Computed values

BSE on r2SCAN predicts that BaZnF4 (barium zinc fluoride) in Cmc2_1 has a linear dichroism of the F K edge of 3.13 Mb and a depth of the F K edge's first peak under the conduction band by the Bethe-Salpeter equation of 0.7 eV.
BSE on r2SCAN predicts that OF2 in Aea2 has a linear dichroism of the F K edge of 4.06 Mb and a depth of the F K edge's first peak under the conduction band by the Bethe-Salpeter equation of 9.0 eV.